First-principles data

Within r2SCAN, on the structure from r2SCANh, of the electrons alone, at long wavelengths, CdSb₂ (space group P4₁2₁2, tetragonal) is found to have a r2SCAN refractive index of 3.483 and a r2SCAN birefringence of 0.121.